First-principles data

formula	space group	case	functional	remark	ΔEf [eV]
SnZr2	I4/mmm, tetragonal	neutral zirconium interstitial, 27-atom host supercell, Sn-rich regime	PET-MAD-S 1.6 (machine-learned potential)	-	5.3
ScRhCuSi2	I-4m2	neutral Si-on-Rh antisite, 25-atom cell, from the pure elements	SCAN+rVV10	doubtful: it includes the strain energy of another functional's geometry	2.1
CoYGe	Pnma, orthorhombic	neutral vacant germanium site, Ge-rich limit	r2SCAN meta-GGA	-	3.6
Mg2Ir5GeB2	P4/mbm	neutral Mg vacancy, Mg-rich	r2SCAN meta-GGA	-	2.5